Computed values

r2SCAN run on α-aluminum oxide, complex of C substituting for O and Zr substituting for Al (remark: C_O–Zr_Al(+4) may not be converged; the host may rearrange around C_O–Zr_Al(+4)) finished: trap level Et − Ev (+3/+4) = 0.80 eV
HSE06 with spin–orbit coupling run on ordered BaHf0.5Ti0.5O3 (P4mm, #99), holes in the valence band finished: thermopower S with 1e+18 carriers/cm³ at 600 K = 718 uV/K, thermopower S with 1e+19 carriers/cm³ at 600 K = 520 uV/K, thermopower S with 1e+20 carriers/cm³ at 600 K = 323 uV/K, thermopower S with 1e+21 carriers/cm³ at 600 K = 140 uV/K
HISS run on ordered Sr2AuAs0.5P0.5 (P2/m, #10), on the lattice of Ba4Au2AsP finished: calculated band gap Eg = 1.25 eV
r2SCAN run on Cd1 Ga4 P4 Se1 (R3m, #160), -1% uniaxial strain along [0001] (remark: without LO-TO splitting) finished: highest phonon wavenumber at q = 0 (without LO–TO splitting) = 379 cm-1
r2SCAN run on N2 P1 S1 Ti4 (P-6m2, #187) finished: D(EF) = 0.40 per eV per atom
PBEsol run on Ag1 Mo1 Pt2(110) surface (P4/mmm, #123), 7.9 Å film finished: workfunction = 4.92 eV
r2SCAN run on Ge3 Hf5 (P6_3/mcm, #193) finished: D(EF) = 0.37 per eV per atom
r²SCAN+rVV10 run on La2 Np1 Te6 Tl3 (C2/m, #12) finished: effective electron mass at 2° to the a direction = 0.61 mₑ, conduction-band effective mass along b = 0.73 mₑ, effective electron mass at 2° to the ab-plane normal = 2.4 mₑ
r2SCAN run on Pr1 Tl1 (Pm-3m, #221) finished: modulus of rigidity = 18.4 GPa, elastic modulus = 49.7 GPa, lateral contraction ratio ν = 0.35, density ρ = 9.54 g/cc, bulk modulus = 56.4 GPa, universal elastic anisotropy index = 2.8
r²SCAN+rVV10 run on Cd1 Cs1 Gd1 S3 (Cmcm, #63) finished: ΔE_hull = 9 meV atom⁻¹, atomisation energy per atom = 4.28 eV atom⁻¹, density ρ = 4.83 g/cc
EAM (force field) run on Pt1 Ta2 (I4/mmm, #139) (remark: doubtful: it relaxed to a cell whose proportions differ from the given one's by over 8%) finished: lowest zone-center optical phonon frequency (negative if imaginary) = 56.27 cm-1
r2SCAN run on La4 Mn1 O1 Se6 (P6_3mc, #186) finished: MFA critical temperature Tc = 83 K, paramagnetic Curie–Weiss temperature = -94 K, total magnon bandwidth W_mag = 8.0 meV, maximum magnon velocity = 4.3 km s⁻¹
r2SCAN run on Sr3HfGe2O9 (P-3m1) finished: NN Ge–O separation = 1.87 angstrom, NN Hf–O separation = 2.05 angstrom, NN Sr–O separation = 2.69 angstrom
r2SCAN run on Mg1 Na4 Se6 Si2 (C2, #5) finished: axial strain εa (%) at a volume strain of 1% = 0.28, per cent change in b-axis length for a unit-cell volume change of 1 per cent = 0.32, percent expansion of the c axis for 1% volume expansion = 0.39
r2SCAN run on Ir2 Ni2 Rh7 (P-1, #2) finished: local magnetic moment on Ni = 0.69 μB, local magnetic moment on Ir = 0.09 μB
r²SCAN+rVV10 run on SrAu2GeSe2S2 (C2) finished: formation enthalpy = -0.75 eV atom⁻¹
r²SCAN+rVV10 run on CuAl0.5Ga0.5Te2 (I-42d, #122), randomly substituted solid solution finished: formation enthalpy = -0.36 eV atom⁻¹
r²SCAN with spin–orbit coupling run on Fe4 Mg1 V1 (F-43m, #216) finished: mL(V) with spins along the a direction = -0.034 μB, mL(Fe) with spins along the a direction = 0.039 μB
r2SCAN run on ordered SrLaAgSe0.5S2.5 (Cm, #8) finished: average volume per atom = 25.7 Å³ per atom
r²SCAN+rVV10 run on Br2 S1 Se1 Zr1 (P-1, #2) finished: formation enthalpy = -1.34 eV atom⁻¹
HSE06 run on a-TeO2, N in an interstitial position (remark: this method failed its lab check; a learned potential made the glass) finished: standard deviation of the (+1/-3) charge transition level above the VBM across sites = 0.16 eV
r2SCAN run on SrAu2Si2 (I4/mmm) finished: 5d orbital population per Au atom (occupied states) = 9.6, band center ε_5d − EF of occupied Au states = -5.30 eV, 3p orbital population per Si atom (occupied states) = 3.3, band center ε_3p − EF of occupied Si states = -3.53 eV
r2SCAN run on ordered FeRh2In0.5Al0.5 (P4/mmm, #123) finished: ρλ along the worst axis = 19.0 ×10⁻¹⁶ Ω m², current spin polarisation P = 76 %
r2SCAN run on Ag3 Ba1 Mg1 (P6_3/mmc, #194) finished: 5p orbital population per Ba atom (occupied states) = 6.0, band center ε_5p − EF of occupied Ba states = -13.98 eV, 4d orbital population per Ag atom (occupied states) = 9.9, band center ε_4d − EF of occupied Ag states = -4.89 eV